First-principles data

CeTh₂P₂N₂ (R-3m, #166) | r2SCAN | unit cell volume (hexagonal axes) 443.3 Å³ | number of atoms in the cell 21
B27-TiB | PBEsol | unit cell volume 83.27 Å³ | number of atoms in the cell 8 | volume per atom 10.41 Å³